monoclinic GaNbO4 (No. 12) was studied in r2SCAN, where its lattice thermal conductivity along the most conductive direction at 300 K (BTE, r2SCAN) equals 11.15 W/m-K.
TiNiSi (F-43m) (temperature: 300, grain: 20) was studied in r2SCAN, where its lattice thermal conductivity along the most conductive direction at 300 K (BTE, r2SCAN) equals 38.34 W/m-K, its mean κ_lat at 300 K with no phonon–isotope scattering (r2SCAN phonon BTE) equals 45.15 W/m-K, its fractional four-phonon contribution to the inverse lifetime of heat-carrying phonons at 300 K from Boltzmann transport theory at the r2SCAN level equals 3.0 %, its thermal-conductivity-weighted median phonon mean free path at 300 K from r2SCAN BTE calculations equals 55.4 nm, its r2SCAN-BTE κ_l ∥ a at 300 K equals 38.34 W/m-K and its lattice contribution to the thermal conductivity along b at 300 K (Boltzmann transport, r2SCAN meta-GGA) equals 38.34 W/m-K.
half-Heusler TiPtSn was studied in r2SCAN, where its lattice thermal conductivity along the most conductive direction at 300 K (BTE, r2SCAN) equals 18.56 W/m-K.
Within r2SCAN, Cu2BeGeTe4 (I-4) is found to have a lattice thermal conductivity along the most conductive direction at 300 K (BTE, r2SCAN) of 12.02 W/m-K.